According to r2SCAN, kroehnkite Na2Cu(SO4)2·2H2O has a net magnetization of 0.1 Bohr magnetons per atom.
According to r²SCAN+rVV10, RbYScBr6 in P-31c has a net magnetization of 0.1 Bohr magnetons per atom.
According to r2SCAN, Ba4La2Cu6O13 in Fmmm, No. 69 has a net magnetization of 0.0 Bohr magnetons per atom.
According to PBEsol, Cr3CoAl4 in P4/mmm, No. 123 has a net magnetization of 1.0 Bohr magnetons per atom.
At the r²SCAN+rVV10 level, ZrReFe in Amm2 shows a net magnetization of 0.0 Bohr magnetons per atom.
At the HSE06 level, Mn3FeS6 in Pm, No. 6 shows a net magnetization of 0.0 Bohr magnetons per atom.
According to r2SCAN, Li3MgHf8Zr4N16 in P4/mmm, No. 123 has a net magnetization of 0.0 Bohr magnetons per atom.
According to r²SCAN+rVV10, BiMnO3 in Pnma, No. 62 has a net magnetization of 0.8 Bohr magnetons per atom. As measured, BiMnO3 (phase not stated) has a saturation moment per atom of 0.72 μB (polycrystal, bulk).
At the r²SCAN+U level, Ce2W3O12 in C2/c, No. 15 shows a net magnetization of 0.1 Bohr magnetons per atom.
At the r2SCAN level, Ag4TeSe2 in P1 shows a net magnetization of 0.0 Bohr magnetons per atom.
According to r2SCAN, RhPd2In3 in P4/mmm, No. 123 has a net magnetization of 0.0 Bohr magnetons per atom.
According to r²SCAN+rVV10, Ca2PbSnTe4 in P4/mmm, No. 123 has a net magnetization of 0.0 Bohr magnetons per atom.
According to r2SCAN, Y2MnZrS6 in R3, No. 146 has a net magnetization of 0.5 Bohr magnetons per atom.
At the r2SCAN level, CdCuO2 in I-42d, No. 122 shows a net magnetization of 0.3 Bohr magnetons per atom.
According to r²SCAN+U, Mn2F5 in P-1, No. 2 has a net magnetization of 0.0 Bohr magnetons per atom.
At the r²SCAN+rVV10 level, BaCuSn3 in I4mm, No. 107 shows a net magnetization of 0.0 Bohr magnetons per atom.
At the r2SCAN level, Li5PuO6 in C2/m, No. 12 shows a net magnetization of 0.1 Bohr magnetons per atom.
At the r²SCAN+U level, Li5Ni3Sn2O10 in P-1, No. 2 shows a net magnetization of 0.2 Bohr magnetons per atom.
According to PBE0, NaTlFe2S4 in C2, No. 5 has a net magnetization of 0.0 Bohr magnetons per atom.
At the r2SCAN level, CdAuS2 in P-1, No. 2 shows a net magnetization of 0.0 Bohr magnetons per atom.
According to r²SCAN-L, NbCrW4CN5 in Pm, No. 6 has a net magnetization of 0.2 Bohr magnetons per atom.
At the r2SCAN level, Ca3Cu4Ge4 in Immm, No. 71 shows a net magnetization of 0.0 Bohr magnetons per atom.
At the r2SCAN level, Hf3FeRh2 in P4/mmm (+1.2% biaxial strain in the (001) plane) (remark: doubtful) shows a net magnetization of 0.2 Bohr magnetons per atom.
According to r2SCAN, CsTi3Bi3 in Immm, No. 71 (remark: the magnetic order is undecided) has a net magnetization of 0.6 Bohr magnetons per atom.
According to HSE06+D3(BJ), Zr2VS4Se2 in P3m1 has a net magnetization of 0.1 Bohr magnetons per atom.
At the r²SCAN+U level, CdNiSnO4 in Imma, No. 74 shows a net magnetization of 0.0 Bohr magnetons per atom.
According to r2SCAN, Sr2SnWO6 in P63/mcm, No. 193 has a net magnetization of 0.0 Bohr magnetons per atom.
According to r²SCAN+rVV10, MnGa31Sb24As8 in Cm, No. 8 has a net magnetization of 0.1 Bohr magnetons per atom.
At the r2SCAN level, TbZrPt6 in Fm-3m, No. 225 (remark: 4f moments left out) shows a net magnetization of 0.0 Bohr magnetons per atom.
At the PBEsol level, V2CO in P4/mmm, No. 123 (remark: not the ground state) shows a net magnetization of 0.1 Bohr magnetons per atom.
At the r²SCAN+U level, post-perovskite Fe2O3 in Cmcm, No. 63 shows a net magnetization of 0.0 Bohr magnetons per atom. Measurements on Fe2O3 (maghemite) find a saturation moment per atom of 0.472 μB (powder).
According to r²SCAN+rVV10, CuCdSi3As5 in C2221 has a net magnetization of 0.0 Bohr magnetons per atom.